Simulation summary

Crystal & Symmetry & Theory & Result \\
\hline
Pd2IBrCl2 & Pc & r²SCAN & conventional cell volume 325.8 Å³; number of formula units Z 2 \\
sphalerite-type cadmium telluride & - & r²SCAN & conventional cell volume 282.0 Å³; number of atoms in the cell 8 \\
Zr2Pt2GeSn & R3m & SevenNet-0 (machine-learned potential) & conventional cell volume (hexagonal axes) 379.6 Å³; number of atoms in the cell 18; volume per atom 21.09 Å³ \\
TaSrNO$_2$ & P4mm & GGA-PBEsol & conventional cell volume 65.93 Å³; number of atoms in the cell 5 \\